La2Pt2GaAs in No. 44
functional: PBEsol
unit-cell volume (12 atoms): 268.2 Å³